Computed values

r²SCAN+rVV10 gives Tl₂Ag₂Se₃S (space group C2) a volume of 27.6 Å^3/atom.
HSEsol predicts that Mg2CdO3 (space group P-3m1) has a volume of 10.3 Å^3/atom.
r2SCAN gives SrRu2AsP (space group I4mm) a volume of 19.1 Å^3/atom.
r²SCAN+rVV10 predicts that Cs2Ta2Te3S3 (space group Amm2) has a volume of 31.4 Å^3/atom.
r2SCAN predicts that the zirconium iron boride Zr₃FeB₇ (space group Cmcm) has a volume of 10.0 Å^3/atom.
PBEsol gives Y₃AuCu₂ intermetallic (space group P4/mmm) a volume of 20.9 Å^3/atom.
r2SCAN gives L12 Fe3Ni (space group Pm-3m) a volume of 11.7 Å^3/atom.
r2SCAN gives MgIr₂Sn intermetallic (space group P4/mmm) a volume of 15.8 Å^3/atom.
r2SCAN gives SrRhGeH (space group P4/nmm) a volume of 18.3 Å^3/atom.
r2SCAN gives Sr₅PtC₂S₂ (space group C2/m) a volume of 28.2 Å^3/atom.
r²SCAN+rVV10 predicts that the strontium gadolinium gold selenide SrGdAuSe₃ (space group Cmcm) has a volume of 25.3 Å^3/atom.
r2SCAN gives the lithium magnesium scandium oxide LiMg₆ScO₈ (space group P4/mmm) a volume of 9.4 Å^3/atom.
optB88-vdW predicts that RbLiH₂I₄ (space group I222) has a volume of 33.9 Å^3/atom.
r2SCAN predicts that Ca₄MgTe₄S (space group Immm) has a volume of 29.5 Å^3/atom.
r²SCAN+rVV10 predicts that Y₅Sb₄Te (space group I4/mmm) has a volume of 29.4 Å^3/atom.
r2SCAN gives NaCa4Ta3O12 (space group Im-3m) a volume of 12.9 Å^3/atom.